Computed values

Task: estimate the r²SCAN result for CaYMg (P4/nmm).
Answer: computed band gap 0.00 eV

Q: What does B1WC give for AgTlTe (Pnma)?
A: The computed band gap is 1.29 eV.

Task: estimate the HSE result for SnSi2Ge3 (P3m1) ((0001) plane strained biaxially by -0.5%) (remark: doubtful).
Answer: computed band gap 0.33 eV

Task: estimate the GGA-PBEsol result for Cu3P2 (P42/nmc).
Answer: computed band gap 0.00 eV

Task: estimate the WC result for ScCoH6 (R-3m).
Answer: computed band gap 0.38 eV

Q: What does HSE give for YAgF4 (I4_1md)?
A: The computed band gap is 4.26 eV.

Task: estimate the HSE result for ordered Sn0.25Si0.75 (R3m).
Answer: computed band gap 0.54 eV

Task: estimate the HSE result for Sr4ZrPb3O12 (P-1) ((010) in-plane biaxial strain of +1.6%, no out-of-plane cell relaxation).
Answer: computed band gap 2.07 eV

Task: estimate the OFR2 result for TiV4Nb (F-43m).
Answer: computed band gap 0.00 eV

Task: estimate the HSE result for C24H18BrCo2KO8 (P-1).
Answer: computed band gap 3.23 eV

Task: estimate the SOGGA result for CaLa2Ir (R3m) (at 4 GPa).
Answer: computed band gap 0.00 eV

Task: estimate the HSE result for RaAg2SnS4 (I222).
Answer: computed band gap 1.44 eV